Ba$_{2}$RhN$_{2}$ (I4/mmm) was studied in r2SCAN, where its magnetic moment equals 1.0 μB per formula unit.
Within r2SCAN, In$_{4}$Cr$_{3}$FeO$_{8}$ (R-3m) (remark: another spin order may be lower) is found to have a magnetic moment of 4.0 μB per formula unit.
Within r2SCAN+rVV10, HgAlSbTe (R3m) is found to have a magnetic moment of 0.00 μB per formula unit.
Within r2SCAN+rVV10, TlYTe$_{2}$ (R-3m) is found to have a magnetic moment of 0.00 μB per formula unit.
La$_{3}$Ni$_{20}$P$_{6}$ (Fm-3m) was studied in PBE, where its magnetic moment equals 0.00 μB per formula unit.
Within r2SCAN, NaCa$_{3}$Rh$_{3}$H$_{12}$ (R-3m) is found to have a magnetic moment of 0.06 μB per formula unit.
tetragonal SrC$_{2}$ was studied in r2SCAN, where its magnetic moment equals 0.00 μB per formula unit.
Within r2SCAN, Ni6As5Te3 (P-3m1) is found to have a magnetic moment of 0.00 μB per formula unit.
SrZn$_{2}$ (P4$_{3}$32) was studied in r2SCAN, where its magnetic moment equals 0.00 μB per formula unit.
Within r2SCAN, Cs$_{2}$OsO$_{4}$F$_{2}$ (Cmc2$_{1}$) is found to have a magnetic moment of 0.00 μB per formula unit.
Co$_{2}$VGa (Fm-3m) was studied in LAK (remark: in its own antiferromagnetic order), where its magnetic moment equals 0.00 μB per formula unit.
Within r2SCAN, NaTaWH6 (F-43m) is found to have a magnetic moment of 0.00 μB per formula unit.
Mn4H7 (P-43m) was studied in r2SCAN+rVV10, where its magnetic moment equals 12.85 μB per formula unit.
TlZrF$_{5}$ (P2$_{1}$/c) was studied in r2SCAN, where its magnetic moment equals 0.00 μB per formula unit.
Within r2SCAN, Rh$_{4}$Ga$_{2}$P (P4/mmm) is found to have a magnetic moment of 0.00 μB per formula unit.
LuHfIrPtSb$_{2}$ (R3m) was studied in r2SCAN+rVV10, where its magnetic moment equals 0.00 μB per formula unit.
Rb3MnFe2F9 (P4/mmm) was studied in PBE+U (remark: another spin order may be lower), where its magnetic moment equals 5.00 μB per formula unit.
La$_{2}$AcNpO$_{8}$ (Cmcm) was studied in r2SCAN, where its magnetic moment equals 0.00 μB per formula unit.
Within r2SCAN, Pt$_{2}$Sn$_{2}$SeS (P2$_{1}$) is found to have a magnetic moment of 0.00 μB per formula unit.
Within LDA, U$_{2}$SbAsSe$_{2}$ (P2$_{1}$/m) (remark: another spin order may be lower) is found to have a magnetic moment of 4.72 μB per formula unit.
CaFeSbO$_{5}$ (C2/c) was studied in r2SCAN+U, where its magnetic moment equals 0.00 μB per formula unit.
Within r2SCAN, Co$_{2}$Ni (Pnma) is found to have a magnetic moment of 4.37 μB per formula unit.
PtBrCl (P21/c) was studied in HSE06+D3, where its magnetic moment equals 0.00 μB per formula unit.
NbPtAu (P4mm) was studied in r2SCAN, where its magnetic moment equals 0.00 μB per formula unit.